Calculated properties

- Ti$_{3}$Si (Cmcm, #63): r²SCAN ΔE$_{f}$ -0.49 eV per atom
- Hf$_{10}$C$_{9}$ (C2/c, #15): r²SCAN ΔE$_{f}$ -1.06 eV per atom